Computed values

- ZrBe₂ (P6/mmm): r²SCAN density ρ 4.43 g/cm3, energy above the convex hull of competing phases 23 meV per atom, atomisation energy per atom 4.62 eV/atom, DOS at E_F 0.56 per eV per atom; vs measured: density 4.429 g/cm³ (X-ray density)
- Y₂PtGa (P4/mmm): r²SCAN shortest Y–Ga bond length 3.05 Å, shortest Y–Pt bond length 3.05 Å
- Ta₃Ru₂Pt (Cmmm): r²SCAN interband ε_2 at 0.5 eV 92, interband ε_2 at 0.75 eV 55, interband ε_2 at 1 eV 36, interband ε_2 at 1.25 eV 28, interband ε_2 at 1.5 eV 23, interband ε_2 at 2 eV 24
- ScPdAl4 (Cmcm): r²SCAN N_3d(E_F) of Sc in states/(eV·Sc atom) 0.64, N_4d(E_F) of Pd in states/(eV·Pd atom) 0.094, N_3p(E_F) of Al in states/(eV·Al atom) 0.18
- HfSe3 (P21/m), at 600 K: r²SCAN+rVV10 median MFP of heat-carrying phonons 18 nm, median v_g of heat-carrying phonons 1.9 km s⁻¹, median lifetime of heat-carrying phonons 8.2 ps
- CaTc2O8 (P-3m1): r²SCAN+rVV10 shifted to the HSE06 gap long-wavelength limit of the optical refractive index n_∞ 2.03, high-frequency dielectric constant 4.12, real refractive index (589 nm) 2.10, birefringence Δn at long wavelengths 0.008, optical birefringence at 589 nm 0.011, V_d 21
- SrTiRh (P4/nmm): r²SCAN plasma energy ħω_p 2.45 eV, Fermi velocity v_F (rms) 2.48 ×10⁵ m/s, product of resistivity and mean free path 23.0 ×10⁻¹⁶ Ω m², minimum plasma frequency 1.37 eV, maximum plasma energy ħω_p 2.84 eV, ρλ along the most favorable axis 17.6 ×10⁻¹⁶ Ω m²
- Al2ScSn (P4/mmm): LDA lowest zone-center optical phonon frequency (negative if imaginary) 136.3 cm-1
- ordered In₀.₅Ga₁.₅O₃ (011) (P-1), top layer Ga, then O: r²SCAN offset of occupied surface levels above the VB edge 0.43 eV, direction-averaged surface stress (tensile positive) -2.6 N/m
- TlGa4AlP6 (P3m1): SG4 (remark: doubtful: it includes the strain energy of another functional's geometry) formation energy per atom -0.26 eV/atom
- Sr₃Cu₂O₄Cl₂ (I4/mmm): r²SCAN+U energy above the convex hull 0.0 meV per atom, density ρ 4.94 g/cm3
- SrLa₄Ag₅ (P4/mmm): r²SCAN electronic density of states at the Fermi level N(E_F) 0.73 per eV per atom